Calculated properties

We ran rev-vdW-DF2 on Hf2Sn3Te10 (C2/m) and found that its conventional cell volume (Z = 2) is 939.3 Å³.